Computed values

Cs3KIn2Cl6 [C2/m] | r2SCAN+rVV10 | volume of the unit cell 862.1 Å³ | number of atoms in the cell 24 | volume per atom 35.92 Å³
Sc$_2$IrNi$_3$ [R$\bar{3}$m] | DFT (LDA) | volume of the unit cell (hexagonal axes, 18 atoms) 244.5 Å³ | volume per atom 13.58 Å³
rock-salt TiC [Fm-3m] | DFT-PBEsol | volume of the unit cell 79.21 Å³ | number of formula units Z 4 | volume per atom 9.902 Å³
Ba$_3$SrTe$_2$O$_9$ [P$\bar{3}$m1] | DFT-r2SCAN | volume of the unit cell 241.2 Å³ | number of atoms in the cell 15
NbSn$_2$PtS$_8$ [P2/m] | r2SCAN+D3(BJ) | volume of the unit cell 260.1 Å³ | number of formula units Z 1 | volume per atom 21.68 Å³
TiPd5Cd2 [I4/mmm] | DFT-r2SCAN | volume of the unit cell 253.6 Å³ | number of atoms in the cell 16
Ac2HfO5 [Pnma] | DFT-r2SCAN | volume of the unit cell (32 atoms) 459.5 Å³
C$_4$H$_{14}$Br$_2$N$_2$O [C2/c] | r2SCAN+rVV10 | volume of the unit cell 854.7 Å³ | number of atoms in the cell 92
CaAsP [Pm] | DFT-r2SCAN | volume of the unit cell (Z = 2) 130.8 Å³
Zn2YSnN [P4/mmm] | DFT-PBEsol | volume of the unit cell (Z = 1) 85.50 Å³
Cu$_3$Pd$_5$Sn$_3$ [Cm] | DFT-HSE06 | volume of the unit cell 345.2 Å³ | number of formula units Z 2
MoSi2-type Au$_2$Al | DFT (LDA) | volume of the unit cell 95.14 Å³ | number of atoms in the cell 6
Ti$_4$Ge$_2$AlPb [P2/m] | DFT-r2SCAN | volume of the unit cell 151.3 Å³ | number of formula units Z 1
InB$_3$N$_4$ [Pmm2] | PBE+D3(BJ) | volume of the unit cell 89.40 Å³ | number of atoms in the cell 8
MgLaY [I4mm] | DFT-r2SCAN | volume of the unit cell (Z = 2) 190.5 Å³
LiS$_8$ [C2/m] | BEEF-vdW | volume of the unit cell 406.9 Å³ | number of atoms in the cell 18